DFT results

Crystal	Symmetry	Theory	Remark	Result
trirutile NiSb2O6	-	r2SCAN meta-GGA	-	net moment 0.00 μB/formula unit
tetragonal radium barium telluride (RaBaTe2)	P4/mmm	HSEsol	-	net magnetic moment 0.00 μB per formula unit
hexagonal As2 Fe3 Ni3 Sb1	P-62m	rev-vdW-DF2	not the ground state	net magnetic moment 6.63 μB per formula unit
TlAg15Mg8Ge8Se32	P2	HSEsol	-	total magnetic moment 0.00 μB/formula unit
tetragonal yttrium iron osmium silicide (Y2FeOs3Si4)	P-4m2	r2SCAN meta-GGA	-	magnetic moment 0.00 μB per formula unit
trigonal Cl6 N1 Zr4	P-3m1	r²SCAN+rVV10	-	total magnetization 0.00 μB per formula unit
orthorhombic potassium gold antimonide (K2AuSb)	Cmcm	GGA-PBE	-	magnetic moment 0.00 μB/formula unit
hexagonal potassium molybdenum sulfide (KMoS)	P6_3/m	r2SCAN meta-GGA	the magnetic order is undecided	net moment 0.08 μB/formula unit